zinc-blende CdSe [F4̄3m, cubic] | HSE06 | calculated band gap: 1.52 eV; vs expt.: band gap 1.67 eV (zincblende)
Ag₂O₃ [Fdd2, orthorhombic], under biaxial strain of +1% in the (100) plane | evGW@r2SCAN | calculated band gap: 1.53 eV
YScAuAg [F4̄3m, cubic] | LDA | calculated band gap: 0.00 eV
Ru₅Ni₃ (112̄0) [P6̄m2, hexagonal], 6.6 Å thin film | HSE06 | calculated band gap: 0.00 eV
VSnS₂Te₂ [P3m1, trigonal] | HSE06+D3(BJ) | calculated band gap: 0.00 eV
CaGeSeO6 [P312] | evGW0@PBEsol | calculated band gap: 5.75 eV
La₃Au₄Si₄ [Immm, orthorhombic] | r2SCAN+rVV10 | calculated band gap: 0.00 eV
BaMn₂Pb₂ [I4/mmm, tetragonal] | HSE06 | calculated band gap: 0.00 eV
Na3Nd(BO3)2 [P21/c] | HSE06 (remark: 4f levels left out) | calculated band gap: 5.64 eV
ordered In₀.₅Al₁.₅NAs [P3m1, trigonal], under 10 GPa pressure | HSE06 | calculated band gap: 0.00 eV
double perovskite LiLa₂NbO₆ | HSE06 | calculated band gap: 5.16 eV
Sr2Pt4AgSb3 [P-4m2], -1.5% uniaxial strain along [001] | PBEsol | calculated band gap: 0.00 eV
AsOF [P2₁, monoclinic] | r2SCAN+rVV10 | calculated band gap: 4.51 eV
TaO₂F [Cc, monoclinic] | HSE06 | calculated band gap: 4.32 eV; vs expt.: TaO2F (Pm-3m): optical gap 4.1 eV (powder, diffuse reflectance)
GaAl2BN4 [I-42m], at 9 GPa | rMS-RPBEl | calculated band gap: 3.35 eV
gray As, uniaxial strain ∥ [11̄00]: +1% | r2SCAN+D3(BJ) | calculated band gap: 0.00 eV; vs expt.: unstrained As (grey amorphous): band gap 1.2 eV (300 K)